First-principles data

Q: What does DFT-r2SCAN give for Al8 C8 La1 Pa1(210) [P-1]?
A: The r2SCAN E_ads(CH4, molecular) is -0.17 eV.